DFT results

NaCaBi (P4/nmm), (111) surface by r2SCAN meta-GGA -> surface energy 0.5 J/m2
Mg2CuAs2O8 (P-1), (001) surface, 6.2 Å film by r2SCAN meta-GGA -> surface energy 0.5 J/m2
YC (C2/m), (010) surface, 8.7 Å film by HSE06 hybrid DFT (remark: doubtful: it includes the strain energy of another functional's geometry) -> surface energy 1.5 J/m2
tetragonal Hf₄GaGe (I422, #97), (332) slab by r2SCAN meta-GGA -> surface energy 2.1 J/m2
tetragonal Sc₄AuGa₃ (P4/mmm, #123), (118) slab by r2SCAN+rVV10 -> surface energy 1.5 J/m2
β-brass (CuZn) (Pm-3m, #221), (110) slab, CuZn-terminated, with CuZn beneath by r2SCAN meta-GGA -> surface energy 1.4 J/m2
monoclinic TaSi₁₅B₈P₈ (C2, #5), (22-1) slab by r2SCAN meta-GGA (remark: may be polar) -> surface energy 1.7 J/m2
trigonal Ti₆Ga₂O (P-3m1, #164), (10-11) slab by r2SCAN meta-GGA -> surface energy 2.0 J/m2
tetragonal Ca₅Sn₃O (I4/mcm, #140), (111) slab by r2SCAN meta-GGA -> surface energy 0.7 J/m2
tetragonal TaRuAu (I4mm, #107), (110) slab, thickness t = 7.0 Å by HSEsol (remark: doubtful: it includes the strain energy of another functional's geometry) -> surface energy 2.4 J/m2
monoclinic Ba₈Mn₈O₂₁ (C2, #5), (11-1) slab by r2SCAN meta-GGA (remark: may be polar) -> surface energy 1.0 J/m2
orthorhombic SnS (Cmcm, #63), (001) slab, SnS-terminated, with SnS beneath by r2SCAN+rVV10 -> surface energy 0.3 J/m2
rhombohedral Zn₂Ti₅N₃ (R-3m, #166), (01-15) slab by r2SCAN meta-GGA -> surface energy 1.9 J/m2
orthorhombic KBaBiUO₇ (Imma, #74), (110) slab by r2SCAN meta-GGA (remark: may be polar) -> surface energy 0.9 J/m2
Ti5Zn2Al (P4/mmm), (110) surface by r2SCAN meta-GGA -> surface energy 1.8 J/m2
cubic Ba₄Be₄Ge₁₉ (I-43m, #217), (411) slab by r2SCAN meta-GGA (remark: may be polar) -> surface energy 1.1 J/m2
orthorhombic Li₂Ga (Cmcm, #63), (100) slab by r2SCAN meta-GGA -> surface energy 0.6 J/m2
In3Te2 (R-3m), (01-18) surface by r2SCAN meta-GGA -> surface energy 0.2 J/m2
orthorhombic LiGeSbTe₃ (Imm2, #44), (010) slab by r2SCAN meta-GGA -> surface energy 0.2 J/m2
CrCoAl2 (P4/mmm), (101) surface by r2SCAN meta-GGA -> surface energy 2.2 J/m2
tetragonal SmPt₂Si₂ (P4/nmm, #129), (113) slab by r2SCAN meta-GGA -> surface energy 1.5 J/m2
joséite-B (Bi₄Te₂S), (10-17) slab by r2SCAN+D4 -> surface energy 0.5 J/m2
orthorhombic CaRhSn₂ (Cmcm, #63), (100) slab, CaRhSn₂-terminated, with CaRhSn₂ beneath by r2SCAN meta-GGA -> surface energy 1.0 J/m2
cubic AgAsF₆ (Fm-3m, #225), (320) slab by r2SCAN meta-GGA -> surface energy 0.2 J/m2